First-principles data

r2SCAN+rVV10 with HSE06 band edges predicts that Al3Sc(111) bonded to ZrO2(210) (polar orthorhombic hafnia structure) has an electron barrier height of 1.51 eV. r2SCAN+rVV10 with HSE06 band edges predicts that I41md NbP(101) on Cm B4C(010) (remark: this method failed a lab check: a barrier's change between two metals on one substrate) has an electron barrier height of 2.01 eV and a hole barrier height of 1.77 eV. r2SCAN+rVV10 with HSE06 band edges gives the NiSi2(110)/1L-WSSe (Se side down) junction (remark: this method failed a lab check: a barrier's change between two contacts, against spectra) an electron barrier height of 1.469 eV and a hole barrier height of 0.461 eV. r2SCAN+rVV10 with HSE06 band edges gives AgMg(110) bonded to Sc2O3(110) (bixbyite structure) an electron barrier height of 1.77 eV. r2SCAN+rVV10 with HSE06 band edges predicts that I41/amd Mo2N(101) on Fm-3m CaF2(111) (remark: this method failed a lab check: a barrier's change between two metals on one substrate) has an electron barrier height of 2.39 eV and a hole barrier height of 7.10 eV. r2SCAN with HSE06 band edges gives Ge(110) covered by AuZn (remark: this method failed its lab check) an electron barrier height of 0.69 eV and a hole barrier height of -0.04 eV. r2SCAN+rVV10 with HSE06 band edges gives hexagonal BN(0001) with a Ta2GaC(0001) overlayer (remark: this method failed a lab check: a barrier's change between two metals on one substrate) an electron barrier height of 2.47 eV and a hole barrier height of 3.05 eV. r2SCAN+rVV10 with HSE06 band edges predicts that the MoSi2(110)/1L-HfS2 junction (remark: this method failed a lab check: a barrier's change between two contacts, against spectra) has an electron barrier height of 0.282 eV and a hole barrier height of 1.771 eV. r2SCAN+rVV10 with HSE06 band edges predicts that I4/mmm WSi2(001) on Pm-3m RbAu(110) (remark: this method failed a lab check: a barrier's change between two metals on one substrate) has an electron barrier height of 0.01 eV and a hole barrier height of 0.17 eV. r2SCAN with HSE06 band edges predicts that AlP(110) covered by YGa (remark: this method failed its lab check) has an electron barrier height of 0.45 eV and a hole barrier height of 1.80 eV. r2SCAN+rVV10 with HSE06 band edges predicts that the Ag(110)/1L-MoTe2 junction (remark: this method failed a lab check: a barrier's change between two contacts, against spectra) has an electron barrier height of 0.404 eV and a hole barrier height of 0.972 eV. r2SCAN+rVV10 with HSE06 band edges predicts that La2O2Se(01-11) with a PtSe2(0001) overlayer (remark: this method failed a lab check: a barrier's change between two metals on one substrate) has an electron barrier height of 2.54 eV and a hole barrier height of 0.720 eV. r2SCAN+rVV10 with HSE06 band edges predicts that Au(111) bonded to Ga2O3(11−20) (corundum structure) has an electron barrier height of 1.07 eV. In the lab, Au on Ga2O3 (β) shows a Schottky barrier for electrons of 1.38 eV (I-V). r2SCAN with HSE06 band edges predicts that InGaP2(110) covered by Mo2C (remark: this method failed a lab check: a barrier's change between two contacts on one III–V crystal; this method failed a lab check: a barrier's change between two nitrides or other such compounds on Si or Ge) has an electron barrier height of 0.59 eV and a hole barrier height of 1.14 eV. r2SCAN+rVV10 with HSE06 band edges gives In(101) on SrMoO4(112) (scheelite structure) an electron barrier height of 0.87 eV. r2SCAN with HSE06 band edges predicts that Ge(110) covered by Au5Sn (remark: this method failed its lab check) has an electron barrier height of 0.67 eV and a hole barrier height of -0.02 eV. r2SCAN with HSE06 band edges predicts that SiGe(110) covered by Ni5Ga3 (remark: this method failed its lab check) has an electron barrier height of 0.54 eV and a hole barrier height of 0.50 eV. r2SCAN+rVV10 with HSE06 band edges predicts that Ag(001) bonded to CuAlO2(01−12) (delafossite structure) has an electron barrier height of 1.38 eV. r2SCAN+rVV10 with HSE06 band edges predicts that the Ta(100)/1L-PdSe2 junction (remark: the sheet didn't stay whole; this method failed a lab check: a barrier's change between two contacts, against spectra) has an electron barrier height of 1.308 eV and a hole barrier height of 0.937 eV. r2SCAN+rVV10 with HSE06 band edges predicts that Sb(0001) bonded to Sr2TiO4(001) (K2NiF4 structure) has an electron barrier height of 2.58 eV. r2SCAN meta-GGA predicts that O as an interstitial at the interface of PtSi(001) on Si(001) (0.84×10¹⁴ per cm²) (remark: another sort of site lies lower; the Fermi level reaches a band edge; an idealized interface; this method failed its lab check) has a Schottky barrier height for electrons of 0.77 eV and a Schottky barrier height for holes of 0.01 eV. r2SCAN+rVV10 with HSE06 band edges predicts that the PtTe/1L-PtSe2 junction (remark: this method failed a lab check: a barrier's change between two contacts, against spectra) has an electron barrier height of 0.885 eV and a hole barrier height of 0.856 eV. r2SCAN meta-GGA gives Pd impurity at the Ni site of the NiSi(101)/Si(111) heterointerface (1.95×10¹⁴ atoms/cm²) (remark: a nearly equal site gives another shift; an idealized interface; this method failed its lab check) a Schottky barrier height for electrons of 0.37 eV and a Schottky barrier height for holes of 0.41 eV. r2SCAN+rVV10 with HSE06 band edges gives BaSe(100) with a Fe3Si(111) overlayer (remark: this method failed a lab check: a barrier's change between two metals on one substrate) an electron barrier height of 0.28 eV and a hole barrier height of 2.39 eV.